ZnSr₂SbP in #11 | r2SCAN + SOC (remark: The undoped crystal's own electrons and holes change the coefficient by 10 μV/K or more up to 10¹⁸ per cm³ at 900 K, and the second set's often at heavier doping and lower temperature too. Those values hang on the gap, and on giving electrons and holes the same relaxation time. r2SCAN usually makes a gap too narrow. HSE06 gives these bands a gap of 0.97 eV) | intrinsic σ/τ along the most conductive axis at 600 K 0.023 ×10¹⁸ per Ω m s | intrinsic σ/τ along the most conductive axis at 900 K 0.35 ×10¹⁸ per Ω m s | electrical conductivity divided by relaxation time (undoped, second-best conducting axis, 600 K) 0.0057 ×10¹⁸ per Ω m s | electrical conductivity divided by relaxation time (undoped, second-best conducting axis, 900 K) 0.085 ×10¹⁸ per Ω m s | σ/τ (no doping, third principal direction, T = 600 K) 0.0048 ×10¹⁸ per Ω m s | σ/τ (no doping, third principal direction, T = 900 K) 0.068 ×10¹⁸ per Ω m s